Computed values

r²SCAN predicts that SrZn7Al5 (space group Imm2) has an average Bader charge of Sr of 1.28 e, an average Bader charge of Zn of -0.50 e and an average Bader charge of Al of 0.44 e.
r²SCAN predicts that the (101) surface of CrFe2Rh (space group I4/mmm) (ending in half a plane of Cr over Fe) has a WF of 3.9 eV.
r²SCAN gives HfW7 (space group Im-3m) a calculated density of 18.64 g/cm3, a decomposition energy ΔEd (compound minus competing phases) of 80 meV per atom, a cohesion energy of 7.75 eV per atom and a density of states at the Fermi energy of 0.33 per eV per atom.
PBEsol + SOC gives SrAu5 (space group P6/mmm) an intraband plasma frequency Ωp of 5.1 eV, a Fermi-surface rms of the electron group velocity of 0.79 ×10⁶ m/s, an electronic density of states N(EF) for both spin directions of 0.33 per eV per atom, a λ of 0.35, an electron-phonon coupling parameter for transport of 0.35 and a phonon energy at which the cumulative transport electron-phonon coupling reaches half its total of 6.4 meV.
GGA-PBEsol gives Rb2OsO2F4 (space group C2/m) (+0.75% shear strain between [010] and [100]) a lowest optical phonon frequency at Γ (imaginary shown as negative) of 62.72 cm^-1.
HSE gives a (10-10) film of MoPd5 (about 8 Å thick ({11-20} on the underlying hexagonal axes)) a computed band gap of 0.0 eV.
r²SCAN predicts that BaZr2F10 (space group C2/c) has a number of 5p electrons per barium atom in filled states of 6.0, a mean energy of the filled barium 5p states measured from the valence band edge of -8.14 eV, a number of 4d electrons per zirconium atom in filled states of 1.5, a mean energy of the filled zirconium 4d states measured from the valence band edge of -2.65 eV, a number of 2p electrons per fluorine atom in filled states of 5.6 and a mean energy of the filled fluorine 2p states measured from the valence band edge of -1.47 eV.
DFT-LDA predicts that Cu8SeO3 (space group F-43m) has a mean atomic volume of 14 A^3/atom.
PBEsol+DMFT predicts that ordered Pd2Si0.5Ge0.5 (space group Imma) has a highest long-lived on-site d-electron moment in the paramagnetic (PM) phase of 0.000 μB, a largest instantaneous d-shell magnetic moment of 0.738 μB and a quasiparticle mass renormalization of 1.017.
HSE gives LaPdCuGa(11-20) (space group R3m) (8.7 Å film) a computed band gap of 0.0 eV.
r²SCAN+rVV10 gives cubic MgSe2(110) on cubic SrTiO3(110), coincidence cell 2 an ideal work of separation (W_sep) of 1.12 J m⁻², a closest atomic contact across the interface of 1.95 Å and a dipole potential step across the interface of 1.14 eV.
r²SCAN+rVV10 shifted to the HSE06 gap predicts that TlYSnBr6 (space group P-31c) has a direct absorption onset at α = 1 μm⁻¹ of 3.91 eV, a computed absorption threshold measured from the band-gap energy of 0.08 eV, a direct absorption onset at α = 10 μm⁻¹ of 4.15 eV, a 589 nm absorption coefficient due to k-conserving transitions of 0.00 per μm and an ideal solar conversion efficiency of a 0.5 micron thick PV cell without phonon-assisted absorption of 0.1 %.